1. MnO₁₂Sn₃Sr₄ [#229]: r2SCAN+U and HSE06 (remark: has imaginary modes) optical permittivity ε_opt 4.30, refractive index n 2.07, birefringence Δn 0.000, below-gap reflectance 0.122, electronic polarisability 32.0 Å³ per formula unit, max. polar LO freq. 827 cm^-1
2. ordered InTe₀.₅Se₀.₅ [#160]: HSEsol optical permittivity ε_opt 7.68, lowest Γ-point optical vibrational wavenumber 38 cm^-1, highest optical phonon frequency for q → 0 including the nonanalytic term 218 cm^-1